{"compound": "Hf3Ir4Al", "space_group": "P4/mmm, #123", "method": "r²SCAN, Reuss's bound at 300 K", "BR (300 K, r2SCAN) [GPa]": 222.7}